Calculations on Li<sub>6</sub>Mg<sub>2</sub>Mn<sub>3</sub>O<sub>8</sub> (lithium magnesium manganese oxide) (space group C2) with r2SCAN yield a unit-cell volume (Z = 2) of 396.3 Å³.